## Nb$_3$Mo$_2$Ru$_5$ (P4/mmm)
DFT-r2SCAN results
volume of the conventional unit cell: 153.6 Å³
number of formula units Z: 1

## Zn$_2$MoO$_4$ (C2/c)
DFT-PBEsol results
volume of the conventional unit cell: 367.5 Å³
number of atoms in the cell: 28
volume per atom: 13.13 Å³

## Sn$_4$PbGe$_3$ (Pm)
DFT-PBE results
volume of the conventional unit cell (Z = 1): 264.0 Å³
volume per atom: 33.01 Å³

## Sr$_3$SbO (Pm$\bar{3}$m)
DFT-r2SCAN results
volume of the conventional unit cell: 132.7 Å³
number of formula units Z: 1

## Y8Bi2Te3S3 (C2/m)
DFT-r2SCAN results
volume of the conventional unit cell: 866.1 Å³
number of formula units Z: 2

## Pb$_2$SiGe$_2$C (P3m1)
DFT-HSE06 results
volume of the conventional unit cell: 141.1 Å³
number of formula units Z: 1

## Ga$_7$NP$_3$Sb$_3$ (R3m)
DFT-r2SCAN results
volume of the conventional unit cell (hexagonal axes, Z = 3): 944.3 Å³

## CsAgBr$_3$ (I4/mmm)
DFT-r2SCAN results
volume of the conventional unit cell: 648.6 Å³
number of atoms in the cell: 20
volume per atom: 32.43 Å³